formula	space group	method	remark	result
Li₂Sn₂O₅	Ccc2	DFT (PBEsol)	-	unit cell volume (Z = 4) 543.6 Å³; volume per atom 15.10 Å³
Au₅Zn₂Ga₂	C2/m	DFT (PBEsol)	-	unit cell volume 306.2 Å³; number of formula units Z 2
MnCo	Pm3̄m	r2SCAN meta-GGA	-	unit cell volume (2 atoms) 23.04 Å³; volume per atom 11.52 Å³
BaZnS₂	Pnma	r²SCAN+rVV10	-	unit cell volume (16 atoms) 391.4 Å³
BaGd₂NiO₅	Immm	r²SCAN+U	-	unit cell volume 253.8 Å³; number of atoms in the cell 18; volume per atom 14.10 Å³
CaMg2Sc2O6	Cmcm	r2SCAN meta-GGA	-	unit cell volume (Z = 4) 483.6 Å³
ZnSiP2	Pna21	r2SCAN meta-GGA	-	unit cell volume 302.4 Å³; number of atoms in the cell 16
Ir₃Ga	Cmmm	HSE12	-	unit cell volume (8 atoms) 111.6 Å³
HfRhIr	P6₃/mmc	r2SCAN meta-GGA	-	unit cell volume 95.16 Å³; number of atoms in the cell 6
Ti₄C₃N	Pm3̄m	r2SCAN meta-GGA	-	unit cell volume 79.60 Å³; number of formula units Z 1; volume per atom 9.950 Å³
Ti₃Pb	P6₃/mmc	MACE-MPA-0 (machine-learned potential)	-	unit cell volume 148.9 Å³; number of atoms in the cell 8
Cs₈AsPI₂	C2/m	DFT (PBEsol)	doubtful: it relaxed to a cell whose proportions differ from the given one's by over 8%	unit cell volume 1312 Å³; number of atoms in the cell 24; volume per atom 54.67 Å³